| Formula | Functional | Shortest distance across [Å] | Interface dipole [eV] |
|---|---|---|---|
| hexagonal ZnO(11-20) with a cubic ScAl3(111) overlayer | r²SCAN+rVV10 | 1.84 | -0.18 |